Computed values

crystal & symmetry & method & remark & result \\
\hline
cubic ZrSe2 & Fd-3m, no. 227 & r2SCAN+rVV10 & - & unit cell volume (48 atoms) 1248 Å³ \\
orthorhombic Co47NiGa16 & Fmm2, no. 42 & r2SCAN & - & unit-cell volume 2926 Å³; number of atoms in the cell 256; volume per atom 11.43 Å³ \\
orthorhombic SrCo2O3 & Cmmm, no. 65 & HSE06 & doubtful: the cell isn't fully relaxed & unit cell volume (12 atoms) 158.7 Å³ \\
trigonal MgAu2ZnGa & P3m1, no. 156 & PBEsol & - & volume of the conventional unit cell 90.16 Å³; number of atoms in the cell 5; volume per atom 18.03 Å³ \\